LiO2 (Immm); DFT (r2SCAN); Fermi-level DOS projected onto O 2p orbitals (per eV per O atom): 0.49
Ni4RbAs3 (P4/mmm); DFT (r2SCAN); Fermi-level DOS projected onto Ni 3d orbitals (per eV per Ni atom): 0.79; Fermi-level DOS projected onto As 4s orbitals (per eV per As atom): 0.015; Fermi-level DOS projected onto As 4p orbitals (per eV per As atom): 0.46
Mn5Hf2B4 (Fmmm); DFT (r2SCAN); Fermi-level DOS projected onto Hf 5d orbitals (per eV per Hf atom): 0.60; Fermi-level DOS projected onto Mn 3d orbitals (per eV per Mn atom): 0.58; Fermi-level DOS projected onto B 2p orbitals (per eV per B atom): 0.12
Cu3Zr (Fm-3m); DFT (r2SCAN); Fermi-level DOS projected onto Zr 4d orbitals (per eV per Zr atom): 1.54; Fermi-level DOS projected onto Cu 3d orbitals (per eV per Cu atom): 0.16
Ga4Cu2Pd3 (C2/m); DFT (r2SCAN); Fermi-level DOS projected onto Pd 4d orbitals (per eV per Pd atom): 0.19; Fermi-level DOS projected onto Cu 3d orbitals (per eV per Cu atom): 0.11; Fermi-level DOS projected onto Ga 4s orbitals (per eV per Ga atom): 0.091; Fermi-level DOS projected onto Ga 4p orbitals (per eV per Ga atom): 0.32
CrMoW2 (P4/mmm); DFT (r2SCAN); Fermi-level DOS projected onto W 5d orbitals (per eV per W atom): 0.27; Fermi-level DOS projected onto Mo 4d orbitals (per eV per Mo atom): 0.51; Fermi-level DOS projected onto Cr 3d orbitals (per eV per Cr atom): 0.72
V4YCa3O12 (Pm); r2SCAN+U; Fermi-level DOS projected onto Ca 3d orbitals (per eV per Ca atom): 0.006; Fermi-level DOS projected onto Y 4d orbitals (per eV per Y atom): 0.013; Fermi-level DOS projected onto V 3d orbitals (per eV per V atom): 0.36; Fermi-level DOS projected onto O 2p orbitals (per eV per O atom): 0.032
Zr2SiAsSe2 (P-4m2); r2SCAN+rVV10; Fermi-level DOS projected onto Zr 4d orbitals (per eV per Zr atom): 0.59; Fermi-level DOS projected onto Si 3p orbitals (per eV per Si atom): 0.14; Fermi-level DOS projected onto As 4s orbitals (per eV per As atom): 0.054; Fermi-level DOS projected onto As 4p orbitals (per eV per As atom): 0.10; Fermi-level DOS projected onto Se 4p orbitals (per eV per Se atom): 0.10
PbTlK2Br6 (P2_1/c); r2SCAN+rVV10; Fermi-level DOS projected onto Tl 6s orbitals (per eV per Tl atom): 1.46; Fermi-level DOS projected onto Tl 6p orbitals (per eV per Tl atom): 0.015; Fermi-level DOS projected onto Pb 6s orbitals (per eV per Pb atom): 0.083; Fermi-level DOS projected onto Pb 6p orbitals (per eV per Pb atom): 0.17; Fermi-level DOS projected onto Br 4p orbitals (per eV per Br atom): 0.41
Sc3S (Cmcm); DFT (r2SCAN); Fermi-level DOS projected onto Sc 3d orbitals (per eV per Sc atom): 0.81; Fermi-level DOS projected onto S 3p orbitals (per eV per S atom): 0.028
ZnMgCa (Pnma); DFT (r2SCAN); Fermi-level DOS projected onto Ca 3d orbitals (per eV per Ca atom): 0.61; Fermi-level DOS projected onto Zn 3d orbitals (per eV per Zn atom): 0.004
Np2RhRbS4 (Cmcm); DFT (r2SCAN); Fermi-level DOS projected onto Rh 4d orbitals (per eV per Rh atom): 0.96; Fermi-level DOS projected onto Np 6d orbitals (per eV per Np atom): 0.10; Fermi-level DOS projected onto Np 5f orbitals (per eV per Np atom): 0.57; Fermi-level DOS projected onto S 3p orbitals (per eV per S atom): 0.15